Simulation summary

formula & space group & theory & result \\
\hline
Cu$_2$HgBrCl$_2$I & P1, triclinic & hybrid DFT (HSE06) & ρ 5.030 g/cm^3; mean nearest-neighbour (NN) spacing 2.440 Å; lattice parameter a 5.895 Å; unit cell dimension b 5.946 Å; c-axis lattice parameter 6.867 Å; mean Br–neighbor distance (3 nearest neighbors) 2.560 Å \\
CoPO & P213 & DFT (r2SCAN) & ρ 5.606 g/cm^3; mean nearest-neighbour (NN) spacing 1.803 Å; lattice parameter a 5.007 Å; average nearest-neighbor distance at the 4-coordinate O site 2.003 Å \\
ZnBeTe$_2$ & I$\bar{4}$2d, tetragonal & DFT (r2SCAN) & ρ 5.38 g/cm^3; decomposition energy (negative if stable) 7 meV per atom; atomisation energy per atom 2.96 eV per atom \\
Ge$_3$SiO$_8$ & P3$_2$21, trigonal & DFT (r2SCAN) & ρ 3.88 g/cm^3; decomposition energy (negative if stable) 51 meV per atom; atomisation energy per atom 5.32 eV per atom \\
ErCoSi & Pnma, orthorhombic & DFT (r2SCAN) & ρ 8.70 g/cm^3; decomposition energy (negative if stable) 16 meV per atom; D(E$_F$) 0.65 per eV per atom \\
CaRuBO5 & C2/c & DFT (r2SCAN) & ρ 4.64 g/cm^3 \\
Fe$_2$Co$_3$Ge & P$\bar{3}$m1, trigonal & DFT (r2SCAN) & ρ 8.64 g/cm^3; decomposition energy (negative if stable) 2 meV per atom; atomisation energy per atom 4.77 eV per atom; D(E$_F$) 0.21 per eV per atom \\
LaY$_2$SiO$_5$N & Cmc2$_1$, orthorhombic & DFT (r2SCAN) & ρ 5.29 g/cm^3; decomposition energy (negative if stable) 51 meV per atom; atomisation energy per atom 6.89 eV per atom \\